DFT results

HfMn$_{2}$As$_{2}$ (space group #139) by LDA -> electronic density of states near the Fermi level (within about 0.4 eV) 0.829 states/eV per atom